Simulation summary

| Compound | Symmetry | Theory | Result |
|---|---|---|---|
| AuCu3Ba4 | Pmm2 | r2SCAN | computed band gap with SOC 0.00 eV |
| NiIr | P-6m2 | r2SCAN | computed band gap with SOC 0.00 eV |
| SnPt2Gd | P63/mmc | r2SCAN | computed band gap with SOC 0.00 eV |
| Mo3W4V4 | I4/mmm | r2SCAN | computed band gap with SOC 0.00 eV |
| Pt3Ru4Ni2 | C2/m | r2SCAN | computed band gap with SOC 0.00 eV |
| PbTlCaLi | F-43m | HSE06 | computed band gap with SOC 0.00 eV |
| Ni8CrNb15O48 | P1 | r2SCANh | computed band gap with SOC 1.99 eV; calculated density 5.64 g cm⁻³; energy above the convex hull of competing phases 13 meV/atom |